* La2Cu2Sn (Cmmm, #65): DFT-r2SCAN conventional cell volume 242.9 Å³, number of formula units Z 2
* Ta4CO3 (Pm-3m, #221): TM volume of the conventional unit cell 88.86 Å³, number of formula units Z 1